DFT results

MoNbF₈ in No. 65 was studied in r²SCAN, where its largest atom-resolved magnetic moment equals 1.44 Bohr magnetons, its magnetic polarization J equals 0.00 T and its ferromagnetic stabilization energy relative to the lowest competing magnetic order equals -4 meV per magnetic atom.

Within PBE, IrF₆ in No. 229 is found to have a largest atom-resolved magnetic moment of 1.18 Bohr magnetons, a magnetic polarization J of 0.00 T and a ferromagnetic stabilization energy relative to the lowest competing magnetic order of -1 meV per magnetic atom.

Within r²SCAN, Cs₂LiFeC₆N₆ in No. 225 is found to have a largest atom-resolved magnetic moment of 0.86 Bohr magnetons, a magnetic polarization J of 0.04 T and a ferromagnetic stabilization energy relative to the lowest competing magnetic order of 0.0 meV per magnetic atom.

Within r²SCAN+rVV10, Mn2Fe6O11 in P1 is found to have a largest atom-resolved magnetic moment of 3.68 Bohr magnetons, a magnetic polarization J of 0.12 T and a ferromagnetic stabilization energy relative to the lowest competing magnetic order of -170 meV per magnetic atom.

MnI₂·2H₂O in No. 44 was studied in r²SCAN+rVV10, where its largest atom-resolved magnetic moment equals 4.06 Bohr magnetons, its magnetic polarization J equals 0.00 T and its ferromagnetic stabilization energy relative to the lowest competing magnetic order equals -31 meV per magnetic atom.

Ti₂Cu₃Li₄O₉ in No. 12 was studied in r²SCAN (remark: the magnetic order is undecided), where its largest atom-resolved magnetic moment equals 0.64 Bohr magnetons, its magnetic polarization J equals 0.07 T and its ferromagnetic stabilization energy relative to the lowest competing magnetic order equals -72 meV per magnetic atom.

Li7CuF9 in C2 was studied in r²SCAN (remark: the magnetic order is undecided), where its largest atom-resolved magnetic moment equals 0.78 Bohr magnetons, its magnetic polarization J equals 0.08 T and its ferromagnetic stabilization energy relative to the lowest competing magnetic order equals 0.0 meV per magnetic atom.

Within r²SCAN+U, Fe₃O₄F in No. 5 is found to have a largest atom-resolved magnetic moment of 3.91 Bohr magnetons, a magnetic polarization J of 0.00 T and a ferromagnetic stabilization energy relative to the lowest competing magnetic order of -156 meV per magnetic atom.